When CaO3 in Aea2 is calculated with HSE06, the cell volume (16 atoms) is 196.6 Å³.

When BSiAsN4 in R3 is calculated with TM, the cell volume (hexagonal axes) is 273.0 Å³ and the number of formula units Z is 3.

We ran r²SCAN on Co9NdSi2 in I4_1/amd and found that its cell volume (48 atoms) is 599.0 Å³.

We ran optB88-vdW on ReSSe in R3m and found that its cell volume (hexagonal axes) is 174.4 Å³, its number of formula units Z is 3 and its volume per atom is 19.38 Å³.